[r2SCAN+rVV10 with HSE06 band edges] orthorhombic Sb2Se3, native antimony interstitial, growth conditions giving the lowest defect formation energy (remark: further charges may be stable; The perfect crystal gains by a distortion that a defect or a carrier set off in another calculation, so it is probably unstable at 0 K, and these numbers are for the undistorted form): defect formation energy at mid-gap = 1.20 eV
[r2SCAN meta-GGA] Li4SnSb2 (R-3m), 119Sn Mössbauer spectrum: δ(Sn) relative to CaSnO3 or SnO2 = 3.35 mm/s, QS(Sn) = 0.04 mm/s, principal component of the electric field gradient at the tin site = -0.47 ×10²¹ V/m², ηQ(Sn) = 0.00
[r2SCAN+U] monoclinic MnLiNa2F6 (#14): CBM effective mass = 29.00 m0
[r2SCAN with HSE06 band edges] ZnBeSe2 (I-42d), Zn vacancy, in the growth that favours it most: E_form at the VBM (q = +2) = 1.68 eV, E_form at the VBM (q = -1) = 2.55 eV, E_form at the VBM (q = -2) = 3.81 eV
[PBEsol+DMFT] Au2NiRhO4 (R-3m), 1 + 1 superlattice: maximum dynamically screened moment of a d shell in the paramagnetic state = 1.756 μB, largest instantaneous d-shell magnetic moment = 1.828 μB
[r2SCAN meta-GGA] Ba3MoOSe4 (P4/mmm): magnetic moment = 0.00 μB/atom
[GGA-PBEsol] Fe2Co3Ge (P-3m1): volume = 11.2 Å3/atom
[r2SCAN with independent particles and HSE06's gap] orthorhombic ReW2TaS8 (#38): variation of the optical absorption onset with polarisation = 0.51 eV, ion-clamped dielectric constant within the independent-particle approximation (IPA) = 10.05, theoretical maximum solar cell efficiency for a film 500 nm thick = 10.3 %, optical absorption coefficient α at 589 nm = 0.00 per μm